Simulation summary

Ga3AlAsSb3 in Pmm2, no. 25 was studied in HSE06 hybrid DFT, where its frequency of the lowest Γ-point optical mode (negative values denote imaginary frequencies) equals 57.94 cm⁻¹.
Within r²SCAN+D3(BJ), Bi2SbGaS6 in R3m, no. 160 is found to have a formation energy from the elements of -0.47 eV per atom.
Within HSE06 hybrid DFT, Ca2Sb2S5 in P21/c is found to have a calculated band-gap energy of 2.14 eV.
Within r2SCAN meta-GGA, Co4LaCaB4 in P4/mmm, no. 123 (remark: metallic, and in good metals electrons carry most of the heat) is found to have a bulk-to-shear modulus ratio of 1.44, a longitudinal sound velocity vL of 6.34 km/s, a transverse elastic wave velocity vt of 3.81 km/s, an average elastic wave velocity vm of 4.21 km/s, a θD of 536 K and an amorphous limit of the lattice thermal conductivity of 1.4 W/m·K.
Within r²SCAN + SOC, TaMnFeCo in F-43m is found to have a Ta orbital moment for magnetization along the a axis of -0.003 μB, a Mn orbital moment for magnetization along the a axis of 0.010 μB, a Fe orbital moment for magnetization along the a axis of 0.014 μB and a Co orbital moment for magnetization along the a axis of 0.051 μB.
Within r²SCAN+rVV10, MoPt3P5 in P-3 is found to have a formation energy from the elements of -0.44 eV per atom.
Cs2H2SiP4O14 in P-1, no. 2 was studied in r2SCAN meta-GGA, where its per-atom electron population of the occupied Cs(5p) states equals 6.0, its occupied Cs 5p band center relative to the valence band maximum equals -5.62 eV, its per-atom electron population of the occupied H(1s) states equals 0.4, its occupied H 1s band center relative to the valence band maximum equals -8.20 eV, its per-atom electron population of the occupied Si(3p) states equals 1.0 and its occupied Si 3p band center relative to the valence band maximum equals -7.08 eV.
Within HSE06 hybrid DFT, CuAlGe2P4 in Pc is found to have a calculated minimum direct band gap of 1.68 eV and a calculated Eg (with SOC) of 1.35 eV.
Within r2SCAN meta-GGA, Pt8Ca3Ge in R3m, no. 160 is found to have a Drude plasma energy ħΩ_p of 3.63 eV, a root-mean-square Fermi velocity of 4.01 ×10⁵ m/s, a resistivity–mean free path product (ρλ) of 16.0 ×10⁻¹⁶ Ω m², a lowest free-carrier plasma energy of 3.53 eV, a maximum Drude plasma frequency of 3.68 eV and a resistivity scaling figure of merit ρλ for the best axis of 15.7 ×10⁻¹⁶ Ω m².
The (010) surface of ZrIrZn in Cmcm was studied in r2SCAN meta-GGA, where its surface energy equals 1.76 J/m2.
a film of crystalline NbC on amorphous HfSiO4 was studied in r²SCAN with HSE06 band edges (remark: a learned potential made the glass; doubtful), where its hole Schottky barrier equals 4.171 eV.
NpTl3Te4 in Cmmm, no. 65 was studied in r²SCAN+rVV10, where its magnetic moment equals 0.00 Bohr magnetons per atom.
Within r2SCAN meta-GGA, CaMgNi4 in F-43m is found to have a frequency of the lowest Γ-point optical mode (negative values denote imaginary frequencies) of 154.1 cm⁻¹.
NbTaPo4Te2 in Amm2, no. 38 (spin-orbit: if heavy) was studied in Eliashberg theory (on r²SCAN's linear response, with PBEsol's spin-orbit correction), where its r2SCAN superconducting transition temperature from isotropic Eliashberg theory including any spin-orbit correction equals 1.1 K, its superconducting transition temperature from anisotropic Eliashberg theory in r2SCAN, including any correction for spin-orbit coupling equals 1.2 K, its r2SCAN electron-phonon coupling constant λ including any spin-orbit correction equals 0.53, its r2SCAN logarithmically averaged phonon energy ħω_log, with the spin-orbit coupling correction if any equals 9.7 meV, its Sommerfeld coefficient γ (r2SCAN, SOC-corrected where applicable) equals 15.25 mJ/(mol K²) and its intrinsic London penetration depth from r²SCAN, with any correction for spin-orbit coupling equals 106 nm.
Within DFT (PBEsol), MgHg2BeTe4 in I-4, no. 82 (remark: without LO-TO splitting) is found to have a highest phonon wavenumber at q = 0 (without LO–TO splitting) of 437 cm⁻¹.
Bi3Sb5O14 in P1 was studied in GAM, where its electron band mass equals 1.24 m_e.